Task: estimate the EAM (force field) result for tetragonal Ta$_2$Ni$_3$ [P4/nmm] (remark: doubtful: it relaxed to a cell whose proportions differ from the given one's by over 8%).
Answer: elastic modulus C$_{11}$ 122.5 GPa, elastic modulus C$_{12}$ 149.6 GPa, elastic modulus C$_{13}$ 115.7 GPa, elastic modulus C$_{33}$ 163.3 GPa and elastic modulus C$_{44}$ 64.37 GPa

Q: What does r2SCAN meta-GGA give for cubic MgTaRuPt [F$\bar{4}$3m] (remark: doubtful: the cell is unstable against strain in DFT)?
A: The elastic modulus C$_{11}$ is 150.4 GPa, the elastic modulus C$_{12}$ is 240.5 GPa and the elastic modulus C$_{44}$ is 98.42 GPa.